Computed values

DFT (r2SCAN) run on GaIr3La2 in No. 166 finished: mean interband ε2 from 800 to 2500 nm = 37
hybrid DFT (HSE06) run on monoclinic ZrO2 in No. 14, Al_{Zr}–Ga_{Zr} pair (remark: the host may rearrange around Al_Zr–Ga_Zr(+2); the host may rearrange around Al_Zr–Ga_Zr(+1)) finished: transition level above valence band (+2/+1) = 0.42 eV, transition level below conduction band (+2/+1) = 4.79 eV
PET-MAD-S 1.6 (machine-learned potential) run on InHf5 in No. 123 finished: lowest optical phonon at the zone centre (negative if imaginary) = 70.13 cm⁻¹
r²SCAN+rVV10 with HSE06 band edges run on h-BN in No. 194, W_{B} finished: zero phonon line (hole capture at charge 0) = 3.05 eV, relaxation energy (hole capture at charge 0) = 0.71 eV, mean phonon energy (hole capture at charge 0) = 97 meV, lower bound on the Huang Rhys factor (hole capture at charge 0) = 7.4, classical barrier to nonradiative capture (hole capture at charge 0) = 1.92 eV, emission peak if radiative (hole capture at charge 0) = 2.34 eV
DFT (r2SCAN) run on Au2Ca4O in No. 11 finished: volume = 26.3 Å³/atom
DFT (PBEsol) run on AgFr2Cl5 in No. 123 finished: bulk modulus = 12 GPa
r²SCAN+rVV10 run on Sn2CdBeAs4 in No. 121 finished: rms displacement along one axis at 0 K (Be) = 0.069 Å, rms displacement along one axis at 0 K (Cd) = 0.044 Å, rms displacement along one axis at 0 K (Sn) = 0.038 Å, rms displacement along one axis at 0 K (As) = 0.042 Å
r²SCAN+rVV10 with HSE06 band edges run on Ca2Pt3O8(0001) (R-3m) with a ZrO2(111) (Fm-3m) overlayer finished: valence offset (film less substrate) = -3.24 eV, conduction offset (film less substrate) = -1.20 eV
r²SCAN+rVV10 run on YRb2CsCl6 in No. 14 finished: nearest neighbours (Y–Cl) = 2.63 Å, nearest neighbours (Rb–Cl) = 3.21 Å, nearest neighbours (Cs–Cl) = 3.32 Å
DFT (r2SCAN) run on Ir2MgGe in No. 63 finished: unscreened plasma energy of free electrons = 5.07 eV, least unscreened plasma energy over polarisations = 2.73 eV, lowest plasmon = 21.79 eV, plasmonic quality −ε1/ε2 at 633 nm = 0.15, sunlight absorbed by an opaque piece = 42 %, daylight through a 10 nm film = 30 %
DFT (r2SCAN) run on Fe2CrV5 in No. 139 finished: Curie temperature = 1290 K, mean field temperature = 1800 K, Curie Weiss temperature = -3830 K, magnon bandwidth = 688 meV
MS2 run on GaInB2N4 in No. 121, neutral Ga_{In}, supercell of 72 atoms finished: theoretical widest gap near the Fermi level = 2.277 eV, theoretical gap between filled and empty levels = 2.277 eV